La31Sc (Pm-3m); DFT-r2SCAN; net moment per formula unit 0.00 μB
Sr3CdO4 (Pm-3m); DFT-HSE06; net moment per formula unit 0.00 μB
Ni2TiSi2O8 (C2/m); r²SCAN+U; net moment per formula unit 0.00 μB
TaVSi6C8 (Pm); DFT-r2SCAN (remark: another spin order may be lower); net moment per formula unit 1.14 μB